First-principles data

r²SCAN run on KFe2S3 in Cmcm finished: net magnetization = 0.00 Bohr magnetons per atom